Calculated properties

When W$_{\mathrm{Hf}}$–V$_{\mathrm{Zr}}$ in HfZrO$_4$ (hafnium zirconate) (Pc, monoclinic) (ordered mixed crystal) is calculated with HSE06 (remark: some electrons of W_Hf–v_Zr(-7) may be the host's own; W_Hf–v_Zr(-7) may not be converged; a level of W_Hf–v_Zr may be missing), the net spin moment (charge -7) is 1 μB.